[r2SCAN+rVV10] InMnYSe3 (space group P21/m): electron effective mass m* = 1.00 m₀
[r2SCAN+rVV10] melt-quenched amorphous SiAlOxNy (Si:Al = 52:48, O:N = 84:16) (remark: a learned potential made the glass): harmonic cV at 100 K = 0.230 kJ/(kg K), harmonic cV at 150 K = 0.392 kJ/(kg K), harmonic cV at 200 K = 0.534 kJ/(kg K), harmonic cV at 250 K = 0.653 kJ/(kg K), harmonic cV at 300 K = 0.751 kJ/(kg K), harmonic cV at 400 K = 0.895 kJ/(kg K)
[r2SCAN0] K2BrI (space group P4/mmm): V/N = 40.4 Å3/atom
[r²SCAN] Sn2Be2AsP3 (space group C2), 600 K: frequency at 50% cumulative lattice thermal conductivity for 100 nm grains = 68 cm-1, frequency at 90% cumulative lattice thermal conductivity for 100 nm grains = 148 cm-1
[r²SCAN] Ni2Mg3Y4 (space group P2/m): B0 = 50 GPa
[r2SCAN+U] MnRhTaO6 (space group P42nm): Vzz at the Ta nucleus = -7.13 ×10²¹ V/m², electric field gradient asymmetry η at the tantalum nucleus = 0.21, Ta quadrupolar coupling constant CQ (absolute value) = 547 MHz, highest Ta NQR frequency = 117 MHz
[r²SCAN] Zn3GeF8 (space group Cm): Vzz at the Ge nucleus = -17.8 ×10²¹ V/m², electric field gradient asymmetry η at the germanium nucleus = 0.14, Ge quadrupolar coupling constant CQ (absolute value) = 84.5 MHz, highest Ge NQR frequency = 14.1 MHz
[r²SCAN] HgAgLi2F6 (space group P1): ΔE_hull = 58 meV/atom, E_coh = 3.27 eV/atom, ρ = 5.71 g cm⁻³, ΔHf (incl. SOC) = -2.091 eV/atom
[r²SCAN] Mg6PdIn3 (space group P21/m): Mg–Pd nearest-neighbor distance = 2.72 angstrom, nearest-neighbour spacing d(Mg–Mg) = 2.94 angstrom, Mg–In nearest-neighbor distance = 3.01 angstrom
[r²SCAN] SnAl2Ba3Ge (space group Imm2): E_form = -0.60 eV/atom
[r2SCAN+rVV10] Ba2TiSeS3 (space group Immm): ⟨q_Bader⟩(Ba) = 1.49 e, ⟨q_Bader⟩(Ti) = 1.84 e, ⟨q_Bader⟩(Se) = -1.08 e, ⟨q_Bader⟩(S) = -1.25 e
[r²SCAN] SnIr2Ca2 (space group C2/c): imaginary part of the dielectric constant due to interband transitions at 0.5 eV = 30, imaginary part of the dielectric constant due to interband transitions at 0.75 eV = 26, imaginary part of the dielectric constant due to interband transitions at 1 eV = 26, imaginary part of the dielectric constant due to interband transitions at 1.25 eV = 20, imaginary part of the dielectric constant due to interband transitions at 1.5 eV = 17, imaginary part of the dielectric constant due to interband transitions at 2 eV = 14
[r2SCAN+rVV10] ZrHfNi2S6 (space group P-3m1): E_form = -1.22 eV/atom
[LAK] AlGaAu2Y (space group P4/nmm): density of electronic states g(E) within roughly 0.2 eV on either side of the Fermi level = 0.433 states/eV per atom
[r2SCAN+rVV10] KPdPS4 (space group P42/mnm), (001) surface, ending in half a plane of K over S, from the bulk band edges: valence band maximum below the vacuum level = 4.24 eV
[r2SCAN+rVV10] PuScNaCl6 (space group P-31c): volume magnetization μ0M = 0.30 T